formula; symmetry; theory; result
CsLaPo₂; R3̄m; HSE; "calculated Eg^dir 2.50 eV; calculated energy gap including spin-orbit interaction 1.12 eV; calculated smallest same-k valence-to-conduction gap with SOC 1.82 eV"
Sn₂O(PO₄)₂; C2/m; r²SCAN; calculated Eg^dir 3.33 eV
PaOBr2; R3m; HSE; calculated Eg^dir 2.09 eV
La₂TcO₆; P2₁/c; HSE; calculated Eg^dir 1.53 eV